First-principles data

Compound  Space group  Theory  Result
C₅N₃Zr₈  R3̄m, rhombohedral  r2SCAN meta-GGA  energy above hull 6 meV/atom; cohesive energy 7.53 eV/atom; states at Fermi level 0.23 per eV per atom; unenhanced Sommerfeld coefficient 8.6 mJ/(mol K²); density 6.80 g/cm³
Al₃HfTi₅  P6₃/mcm, hexagonal  r2SCAN meta-GGA  energy above hull 35 meV/atom; cohesive energy 4.84 eV/atom; states at Fermi level 1.00 per eV per atom; unenhanced Sommerfeld coefficient 21.24 mJ/(mol K²); density 5.38 g/cm³; formation energy with spin-orbit coupling -0.332 eV/atom
O₇S₂Zn₂  P1̄, triclinic  r2SCAN meta-GGA  isochoric heat capacity (50 K) 38 J/(mol K); isochoric heat capacity (100 K) 90 J/(mol K); isochoric heat capacity (200 K) 151 J/(mol K); isochoric heat capacity (298 K) 188 J/(mol K); isochoric heat capacity (600 K) 241 J/(mol K); isochoric heat capacity (1000 K) 261 J/(mol K)
CaCsF₃  Pm3̄m, cubic  a learned potential, quasi-harmonic to first order, at constant pressure, on a structure that the potential relaxed and DFT didn't  heat capacity at constant pressure at 300 K by a learned potential 115.5 J/(mol K)
S₅V₂  P2₁/m, monoclinic  PBEsol+DMFT  electronic heat capacity coefficient γ 1.344 mJ/(mol K²)
CY  C2/m, monoclinic  PET-OMat, harmonic, at constant volume, on a structure that the potential relaxed and DFT didn't  harmonic heat capacity at 298 K by a learned potential 41.6 J/(mol K)
Ag₂Ba₃Ga₄  C2/m, monoclinic  r2SCAN meta-GGA  energy above hull 60 meV/atom; cohesive energy 3.00 eV/atom; states at Fermi level 0.55 per eV per atom; unenhanced Sommerfeld coefficient 11.79 mJ/(mol K²); density 5.71 g/cm³
Bi₄Zr₇  C2/m, monoclinic  r2SCAN meta-GGA  energy above hull 9 meV/atom; cohesive energy 4.88 eV/atom; states at Fermi level 0.56 per eV per atom; unenhanced Sommerfeld coefficient 14.6 mJ/(mol K²); density 9.16 g/cm³; formation energy with spin-orbit coupling -0.394 eV/atom